Computed values

We ran HSE06, of the electrons alone, at long wavelengths on monoclinic Mg3Se2S [Cc] and found that its double refraction is 0.001 and its RI is 2.024.